DFT results

r2SCAN+rVV10 gives MnUPN (space group P4/nmm) a net spin moment of 0.00 μ_B/atom.

r²SCAN gives VTa₂N₃ (space group P6̄m2) a density of 12.48 g/cm3, an average nearest-neighbor distance of 2.161 Å, a cell parameter a of 2.885 Å, a c lattice constant of 8.400 Å and a mean V-site bond distance (CN = 6) of 2.116 Å.

r²SCAN gives Nb2BAs (space group P63/mmc) a net spin moment of 0.00 μ_B/atom.

r²SCAN predicts that wulfenite (MoPbO₄) (space group I4₁/a) has an electronic contribution to the dielectric constant of 5.03.

PET-MAD-S 1.6 (machine-learned potential) predicts that VNb₂Hf₂C₅ (space group R3m) (P = 1.5 GPa) has a mean atomic volume of 11.2 A^3/atom.

r2SCAN+D4 gives AsBr₃Cl₄ (space group Cmm2) a net spin moment of 0.00 μ_B/atom.

HSE06, on the structure from r2SCAN predicts that AlNaSi₃O₈ (space group C2) has an electronic contribution to the relative permittivity at the HSE06 level of 2.16.

r2SCAN+rVV10 gives Rh₂CsAs₂ (space group I4/mmm) a mean atomic volume of 23.4 A^3/atom.

r²SCAN gives Y2MoBe4S (space group R-3m) (remark: the magnetic order is undecided) a largest atom-resolved magnetic moment of 0.24 μB, a saturation magnetisation μ_0M_s of 0.03 T, a spin polarization ratio at the Fermi energy (absolute value) of 43 % and a magnetic energy difference ΔE = E_other − EFM (lowest-energy other order) of 1 meV per magnetic atom.

r²SCAN gives CaN₂ (space group I4/mmm) a density of 2.92 g/cm3, a decomposition energy (negative if stable) of -71 meV atom⁻¹ and a cohesive energy per atom of 4.53 eV/atom.

r²SCAN gives Ga₂Ni₂Y (space group I4/mmm) a G of 41 GPa and an E-modulus of 109 GPa.

PET-OMAD-S+D3(BJ) (machine-learned potential) predicts that a 2D sheet of HgMgI₄ (space group P2₁/m) (2 layers thick) has a cleavage energy of 0.33 J/m^2.

HSE predicts that PbHgK₂ (space group Cmcm) has a calculated Eg^dir of 0.37 eV.

r2SCAN+rVV10 predicts that AuBa₂ (space group Fm3̄m) has a calculated bandgap of 0.00 eV.

r2SCAN+rVV10 gives Al₂Na₂As₂O₇ (space group P3̄m1) a net spin moment of 0.00 μ_B/atom.

DD-r2SCANH with spin-orbit coupling predicts that PoOCl₂ (space group P2₁/m) has a calculated bandgap of 3.93 eV.

r²SCAN predicts that TiHg₃GeF₁₀ (space group P2₁) has a mean atomic volume of 16.9 A^3/atom.

PET-OMAD-S (machine-learned potential) predicts that VLu₂AsO₈ (space group I4̄m2) has a mean atomic volume of 13.0 A^3/atom.

the Bethe-Salpeter equation (on r2SCAN's bands) predicts that delafossite ScAgO₂ (space group R3̄m) has a BSE-calculated electron–hole binding energy of the lowest-lying spin-singlet exciton of 0.360 eV, an energy of the first bright exciton relative to the lowest singlet exciton of 0.000 meV, an energy spacing from the lowest singlet exciton (S1) to the first nondark one of 0.000 meV, a first bright exciton's total oscillator strength of 10.21 per nm³ and an oscillator strength f of the lowest-energy bright exciton, maximized over light polarization of 15.3 per nm³.

HSE gives CsN₅ (space group Cm) a calculated Eg^dir of 7.69 eV, a density of 2.54 g/cm3 and a decomposition energy (negative if stable) of 82 meV atom⁻¹.

DFT-LDA predicts that delafossite ScCuO2 (space group R-3m) has a CBM effective mass of 0.65 m₀.

r2SCAN+rVV10 gives CeNF (space group R-3m) a decomposition energy (negative if stable) of 13 meV atom⁻¹.

GGA-PBEsol predicts that Be2C (space group Fm-3m) (-1.5% biaxial strain in the (001) plane) has a lowest optical-branch frequency at the BZ center (negative for an imaginary mode) of 679.3 cm-1, an average κL at 300 K of 130.2 W/m·K, a κL perpendicular to c at 300 K of 130.2 W/m·K, a κL along the c axis at 300 K of 130.0 W/m·K and an orientation-averaged phonon thermal conductivity at 300 K for isotopically pure material of 132.2 W/m·K. Measurements on unstrained Be2C (CaF2 type, Fm-3m) find a thermal conductivity of 21 W/(m K). Measurements on unstrained Be2C (Fm-3m) find a thermal conductivity of 20.9 W/(m K) (ceramic, 293 to 697 K, hot-pressed or sintered).

DFT-LDA predicts that the (101̄0) face of wurtzite InP (thickness t = 3.6 Å) has a surface ionization potential (IP) of 5.45 eV. Experiment gives InP (F-43m) a surface ionisation energy of 5.85 eV.